Simulation summary

At the LDA level, ScTlSe2 [R-3m] shows a conventional cell volume (hexagonal axes) of 287.6 Å³ and a number of atoms in the cell of 12.
At the PBEsol level, cerous oxide [P-3m1] shows a conventional cell volume (5 atoms) of 73.76 Å³.
At the PBEsol level, rock-salt KCl [Fm-3m] shows a conventional cell volume (Z = 4) of 243.8 Å³.
At the r2SCAN+rVV10 level, double perovskite Cs2NaScCl6 [Fm-3m] shows a conventional cell volume (40 atoms) of 1124 Å³.
At the MS2 level, InSiCN [P3m1] shows a conventional cell volume of 50.19 Å³ and a number of atoms in the cell of 4.
At the PET-MAD-S 1.6 (machine-learned potential) level, La<sub>3</sub>Ag<sub>4</sub>Sn<sub>4</sub> [Immm] shows a conventional cell volume of 556.1 Å³ and a number of atoms in the cell of 22.
According to MACE-MPA-0+D3(BJ) (machine-learned potential), Ce<sub>3</sub>SnO<sub>8</sub> [C2/m] has a conventional cell volume (Z = 2) of 308.1 Å³.
At the r²SCAN level, L12 scandium trialuminide [Pm-3m] shows a conventional cell volume (Z = 1) of 68.32 Å³.
According to HSE06, BaCaBiSbO<sub>6</sub> [R3] has a conventional cell volume (hexagonal axes, Z = 3) of 447.3 Å³.
According to PET-OMAD-S+D3(BJ) (machine-learned potential), CuPt-ordered GaAlAs<sub>2</sub> has a conventional cell volume (hexagonal axes) of 265.7 Å³ and a number of formula units Z of 3.
According to r²SCAN, D022 TaGa<sub>3</sub> has a conventional cell volume (8 atoms) of 124.4 Å³ and a volume per atom of 15.55 Å³.
At the MS1 level, MgScSe<sub>2</sub> [P4/mmm] shows a conventional cell volume (Z = 1) of 83.22 Å³ and a volume per atom of 20.81 Å³.
At the PBEsol level, SrCu<sub>2</sub> [Fd-3m] shows a conventional cell volume of 447.4 Å³, a number of atoms in the cell of 24 and a volume per atom of 18.64 Å³.
According to r2SCAN+D3(BJ), Hf<sub>2</sub>Zr<sub>2</sub>S<sub>7</sub>Se [Cm] has a conventional cell volume of 548.1 Å³ and a number of formula units Z of 2.
At the HSE06 level, MgNiAgIn [F-43m] shows a conventional cell volume of 266.3 Å³, a number of formula units Z of 4 and a volume per atom of 16.65 Å³.
At the r²SCAN level, α-NbPt<sub>3</sub> shows a conventional cell volume of 125.1 Å³, a number of atoms in the cell of 8 and a volume per atom of 15.64 Å³.
At the PBEsol level, V<sub>5</sub>Ru<sub>3</sub> [Cmmm] shows a conventional cell volume of 207.9 Å³ and a number of formula units Z of 2.
At the HSE06 level, Ti2Mg [I4/mmm] shows a conventional cell volume (Z = 2) of 112.6 Å³ and a volume per atom of 18.76 Å³.
According to r2SCAN+rVV10, BaCaCdBi<sub>2</sub> [Cmc2<sub>1</sub>] has a conventional cell volume (20 atoms) of 687.6 Å³.
According to r2SCAN+rVV10, CuHgS4 [P-4] has a conventional cell volume (6 atoms) of 122.8 Å³.
According to EAM (force field), Fe2CoPd [Cmmm] has a conventional cell volume of 100.2 Å³, a number of formula units Z of 2 and a volume per atom of 12.52 Å³.
According to PET-MAD-S 1.6+D3(BJ) (machine-learned potential), AlBNAs [P-6m2] has a conventional cell volume (Z = 1) of 62.89 Å³.
According to PBE+SOC, rock-salt HfN [Fm-3m] has a conventional cell volume of 93.26 Å³ and a number of formula units Z of 4.
According to r²SCAN, sodium thioarsenate [P-42<sub>1</sub>c] has a conventional cell volume of 352.5 Å³, a number of atoms in the cell of 16 and a volume per atom of 22.03 Å³.
According to r²SCAN, LiInSn2P4 [I-4] has a conventional cell volume (Z = 2) of 391.7 Å³.
At the r²SCAN level, TiPtCuAl [F-43m] shows a conventional cell volume of 228.5 Å³ and a number of atoms in the cell of 16.
At the SevenNet-l3i5 (machine-learned potential) level, Hg<sub>4</sub>ZnSe<sub>5</sub> [R-3m] shows a conventional cell volume (hexagonal axes) of 705.2 Å³ and a number of atoms in the cell of 30.
At the rev-vdW-DF2 level, HfTaTe<sub>4</sub> [P2/m] shows a conventional cell volume (Z = 1) of 168.4 Å³.
According to PBEsol, trimanganese silicide [Fm-3m] (remark: doubtful) has a conventional cell volume of 172.5 Å³, a number of formula units Z of 4 and a volume per atom of 10.78 Å³.
At the r²SCAN level, caesium lithium tungstate [P2/c] shows a conventional cell volume (14 atoms) of 220.1 Å³.
According to r²SCAN, Cs2NaRhF6 [Fm-3m, no. 225] has a conventional cell volume of 662.2 Å³, a number of formula units Z of 4 and a volume per atom of 16.55 Å³.
According to PBEsol, NbSn<sub>2</sub>PtTe<sub>7</sub>Se [Pm] has a conventional cell volume of 335.1 Å³ and a number of atoms in the cell of 12.